First-principles data

According to PBEsol, ScP (P63/mmc) has a volume of the conventional unit cell (Z = 2) of 89.64 Å³.
According to r²SCAN, the Ce-Tl compound Ce3Tl (Pm-3m, no. 221) (remark: doubtful) has a volume of the conventional unit cell of 117.0 Å³ and a number of atoms in the cell of 4.
According to PBEsol, potassium lanthanum titanium oxide (KLaTi2O6) (I-42m, no. 121) has a volume of the conventional unit cell (20 atoms) of 234.6 Å³.
According to r2SCAN+SOC, ordered W0.0625Mo0.9375 (Pm-3m, no. 221) has a volume of the conventional unit cell (16 atoms) of 250.4 Å³ and a volume per atom of 15.65 Å³.
According to MACE-MPA-0 (a learned potential that was trained on PBE), at its own relaxed structure and not DFT's, long-period superstructure ε-Cu3Sn has a volume of the conventional unit cell (80 atoms) of 1155 Å³ and a volume per atom of 14.44 Å³.
At the MS-B86bl level, the Hf-Ag-Cu-Ni compound Hf8Ag2CuNi (I4/mmm, no. 139) shows a volume of the conventional unit cell (24 atoms) of 457.7 Å³.
At the MACE-MPA-0+D3(BJ) (machine-learned potential) level, Bi2Sb2S3Se3 (Cm, no. 8) shows a volume of the conventional unit cell of 517.7 Å³, a number of formula units Z of 2 and a volume per atom of 25.89 Å³.
At the MACE-MPA-0 (machine-learned potential) level, the Ag-Au-In compound AgAuIn8 (C222, no. 21) shows a volume of the conventional unit cell of 515.2 Å³ and a number of atoms in the cell of 20.
According to MEAM (force field), the Fe-Al compound Fe4Al3 (I4/mmm, no. 139) has a volume of the conventional unit cell (14 atoms) of 175.4 Å³ and a volume per atom of 12.53 Å³.
At the PBE level, ScTaRu2Si2 (Pmn21) shows a volume of the conventional unit cell of 184.5 Å³ and a number of atoms in the cell of 12.
At the r²SCAN level, LiTiCoH6 (F-43m) shows a volume of the conventional unit cell of 239.4 Å³ and a number of formula units Z of 4.
According to PBE+D3(BJ), Sb4S3Te3 (Cm, no. 8) has a volume of the conventional unit cell of 553.5 Å³, a number of formula units Z of 2 and a volume per atom of 27.67 Å³.
At the SevenNet-0 (machine-learned potential) level, the Au-Ag-Zn compound Au5Ag4Zn (P4/mmm, no. 123) shows a volume of the conventional unit cell (10 atoms) of 177.1 Å³.
According to PBE, NaAlSiS4 (I-4) has a volume of the conventional unit cell (14 atoms) of 327.2 Å³.
According to BEEF-vdW, Ba2Ag (I4/mmm) has a volume of the conventional unit cell of 267.4 Å³ and a number of atoms in the cell of 6.
At the OFR2 level, MgScAlO4 (Imma) shows a volume of the conventional unit cell (Z = 4) of 298.6 Å³ and a volume per atom of 10.66 Å³.
According to revPBE, cobalt selenide (CoSe) (P63/mmc, no. 194) has a volume of the conventional unit cell of 59.68 Å³, a number of atoms in the cell of 4 and a volume per atom of 14.92 Å³.
At the r²SCAN level, the Y-Fe-Ag compound Y3FeAg (P21/m, no. 11) shows a volume of the conventional unit cell of 248.9 Å³ and a number of atoms in the cell of 10.
At the rev-vdW-DF2 level, CTe2 (Pa-3, no. 205) shows a volume of the conventional unit cell of 438.3 Å³, a number of formula units Z of 4 and a volume per atom of 36.53 Å³.
At the r²SCAN level, scandium iron cobalt silicide (Sc4FeCoSi4) (Cm, no. 8) shows a volume of the conventional unit cell of 324.4 Å³, a number of formula units Z of 2 and a volume per atom of 16.22 Å³.
According to HSE06, Rh3PtAl4 (Pmmm) has a volume of the conventional unit cell of 107.4 Å³ and a number of atoms in the cell of 8.
According to SevenNet-l3i5 (machine-learned potential), Ru4Al3In9 (P1) has a volume of the conventional unit cell of 344.4 Å³ and a number of formula units Z of 1.
At the PBEsol level, KAcHf2O6 (Pmn21) shows a volume of the conventional unit cell (20 atoms) of 276.8 Å³ and a volume per atom of 13.84 Å³.
At the r²SCAN level, the Pd-Pt-Cu compound Pd3Pt4Cu (C2/m, no. 12) shows a volume of the conventional unit cell (Z = 2) of 235.2 Å³ and a volume per atom of 14.70 Å³.
At the PBEsol+D3(BJ) level, Al (Pm-3n, no. 223) shows a volume of the conventional unit cell of 128.2 Å³ and a number of atoms in the cell of 8.
At the MS-B86bl level, the W-Mo compound W5Mo3 (P4/mmm, no. 123) shows a volume of the conventional unit cell of 125.7 Å³ and a number of formula units Z of 1.
At the MS-B86bl level, lead zinc sulfide (Pb3ZnS4) (P4/mmm, no. 123) shows a volume of the conventional unit cell of 200.6 Å³, a number of formula units Z of 1 and a volume per atom of 25.07 Å³.
According to r²SCAN, the Ni-Zn-Ga compound Ni9ZnGa8 (P-31m, no. 162) has a volume of the conventional unit cell (Z = 1) of 214.0 Å³.
According to PET-OMat-S (machine-learned potential), Hf2Zr3C2N3 (I4/mmm, no. 139) has a volume of the conventional unit cell (Z = 2) of 246.1 Å³.
According to r2SCAN+rVV10, Ti2CCl2 (R-3m) has a volume of the conventional unit cell (hexagonal axes) of 231.8 Å³, a number of atoms in the cell of 15 and a volume per atom of 15.45 Å³.
At the MACE-MPA-0 (machine-learned potential) level, the Ti-Nb compound Ti4Nb3 (I4/mmm, no. 139) (remark: doubtful: it relaxed to a cell whose proportions differ from the given one's by over 8%) shows a volume of the conventional unit cell (Z = 2) of 247.0 Å³ and a volume per atom of 17.65 Å³.
According to r²SCAN, the Y-Pd-Zn compound Y6Pd2Zn (Immm, no. 71) has a volume of the conventional unit cell of 940.7 Å³ and a number of atoms in the cell of 36.